Calculated properties

At the HSE06+SOC level, conduction-band electrons in ordered Ga$_{0.5}$Al$_{0.5}$Sb in #160 shows a S (600 K, doping 1e+18 cm⁻³) of -328 μV K⁻¹, a S (600 K, doping 1e+19 cm⁻³) of -194 μV K⁻¹ and a S (600 K, doping 1e+20 cm⁻³) of -130 μV K⁻¹.

According to r²SCAN, BaPtIrO$_{6}$ in #149 has a modulus of the Ir atomic spin moment with SO coupling of 0.88 μ_B and a modulus of the O atomic spin moment with SO coupling of 0.18 μ_B.

According to r²SCAN, Mo$_{2}$O$_{3}$(0001) surface in #167 has an E$_{surf}$ of 3.29 J/m².

At the vdW-DF3-opt2 level, 2H-MoSe$_{2}$ shows an enthalpy of formation of -0.68 eV/atom. Measurements on MoSe2 (P63/mmc) find a formation enthalpy of -234.4 kJ/mol (298 K, fluorine combustion calorimetry).

At the r²SCAN+rVV10 level, La$_{2}$AlSe in #63 shows a colour parameter L* of 70, a colour parameter a* of 0.00, a CIELAB b* (+ yellow, − blue) of 4 and a C* of 4.

At the r²SCAN level, monoclinic Cu$_{2}$SiS$_{3}$ in #9 shows a thermal expansion coefficient along the a axis at 300 K of 9.7 ×10⁻⁶ K⁻¹, a linear thermal expansion coefficient α$_{b}$ at 300 K of 12.9 ×10⁻⁶ K⁻¹ and an α$_{c}$(300 K) of 7.6 ×10⁻⁶ K⁻¹.

At the G0W0 from r²SCAN level, HfTaN$_{2}$ in #123 shows an inelastic lifetime τ of 2 eV electrons in the G0W0 approximation of 6.1 fs, a λ$_{IMFP}$ of electrons at an energy of 2 eV (G0W0) of 4.2 nm, a λ$_{IMFP}$ of electrons at an energy of 5 eV (G0W0) of 1.2 nm, a G0W0 hole lifetime at 2 eV of 5.0 fs and a hot-hole inelastic mean free path λ$_{h}$ at 2 eV from one-shot GW of 5.2 nm.

At the r²SCAN+rVV10 level, FeNiP in P-62m (+3.6% shear strain between [11-20] and [0001]) shows a magnetic moment per atom of 0.72 μB/atom.

According to r²SCAN, Sb$_{3}$GaN$_{2}$As$_{2}$ in #38 (lattice parameters set to In$_{3}$GaN$_{2}$As$_{2}$ values) has a DOS within ~0.2 eV of E$_{F}$ of 0.398 states/eV per atom.

According to r²SCAN, Ta$_{2}$V$_{4}$In$_{3}$C$_{3}$ in #15 has a calculated E$_{g}$^SOC of 0.00 eV.

At the r²SCAN level, CdMnCr$_{4}$S$_{8}$ in #216 shows an enthalpy of formation of -1.06 eV/atom.

According to r²SCAN+rVV10, C$_{8}$H$_{12}$O$_{2}$ in #4 has a m$_{e}$* along b of 20 m₀, a m$_{e}$* at 9° from [101] of 22 m₀ and a m$_{e}$* at 10° from [10−1] of 23 m₀.

At the r²SCAN level, LaNi4Sn12 in Im-3 shows an optical dielectric constant (real part, 633 nm) of -6.2 and an imaginary dielectric function ε$_{2}$(633 nm) of 33.

According to HSE06, ordered Rb$_{2}$Al$_{1.5}$In$_{0.5}$Ga in #44 has a density of 3.467 g cm⁻³, a mean nearest-neighbour (NN) spacing of 3.027 Å, a lattice parameter along the a axis of 6.394 Å, a unit cell dimension b of 15.55 Å, a c-axis length of 6.525 Å and an average distance from Al to its 4 nearest neighbors of 2.687 Å.

At the r²SCAN level, Fr$_{3}$(NH$_{3}$)$_{4}$F$_{3}$ in #220 shows a ΔE$_{hull}$ of 0.0 meV atom⁻¹, a density of 4.64 g cm⁻³ and an energy of formation including the spin-orbit interaction of -1.018 eV/atom.

According to PET-OMat-S (machine-learned potential), Na2LaScTe4 in P2/m (on the lattice of Na2YScTe4) has an incompressibility of 36 GPa.

At the r²SCAN+SOC level, PbSn$_{3}$Te$_{4}$ in #65 (remark: The undoped crystal's own electrons and holes change the coefficient by 10 μV/K or more up to 10¹⁸ per cm³ at 300 K, up to 10¹⁹ at 600 K and up to 10²⁰ at 900 K, and the second set's often at heavier doping and lower temperature too. Those values hang on the gap, and on giving electrons and holes the same relaxation time. r2SCAN usually makes a gap too narrow. HSE06 gives these bands a gap of 0.05 eV) shows an intrinsic electrical conductivity in the a direction divided by the relaxation time at 600 K of 3.2 ×10¹⁸ per Ω m s, an intrinsic electrical conductivity in the a direction divided by the relaxation time at 900 K of 7.7 ×10¹⁸ per Ω m s, a σ$_{bb}$/τ at zero doping and T = 300 K of 0.90 ×10¹⁸ per Ω m s, a σ$_{bb}$/τ at zero doping and T = 600 K of 2.8 ×10¹⁸ per Ω m s and a σ$_{bb}$/τ at zero doping and T = 900 K of 6.7 ×10¹⁸ per Ω m s.

At the WC level, ordered Sn$_{0.25}$Si$_{0.75}$ in #156 shows a calculated band-gap energy of 0.00 eV.

At the r²SCANh level, GaB$_{2}$P$_{3}$ in #156 (under biaxial strain of -0.8% in the (0001) plane) shows a calculated band-gap energy of 0.65 eV.

According to r²SCAN's bands fitted to HSE06's (with spin-orbit coupling), Cu2InGaTeS3 in P1 has a HSE06 band gap of the underlying bands, including spin–orbit coupling of 1.34 eV.

According to SevenNet-l3i5 (machine-learned potential), FeNi$_{3}$ in #139 (remark: without LO-TO splitting) has a highest Γ-point phonon frequency of 273 cm^-1.

At the HSE12s level, IrCu$_{5}$ in #155 (-2.25% biaxial strain parallel to (10-10), zero out-of-plane strain) shows a DOS within ~0.2 eV of E$_{F}$ of 0.271 states/eV per atom, an elastic strain energy of 14.32 meV atom⁻¹ and a mean biaxial stress (tension positive) of -8.674 GPa.

At the r²SCAN level, Y$_{5}$CuGa$_{4}$ in #123 shows a DOS within ~0.2 eV of E$_{F}$ of 0.571 states/eV per atom.

According to r²SCAN with HSE06 band edges, Mo3Ga on Ga2AsP(110) (remark: this method failed its lab check) has an electron injection barrier of 1.13 eV and a hole injection barrier of 0.68 eV.